Y2Pt3PdSn2 (P3m1), on the lattice of Y2Pt3PdGa2 by r2SCAN meta-GGA → mean distance to the nearest neighbour 2.704 Å, mean distance from the Sn site to its 6 nearest neighbours 2.645 Å
cubic Hf-Ru-Ir-Al compound HfRuIrAl (F-43m, #216), in the TiRuIrAl lattice by HSE06 hybrid DFT → mean distance to the nearest neighbour 2.614 Å, mean distance from the Hf site to its 8 nearest neighbours 2.614 Å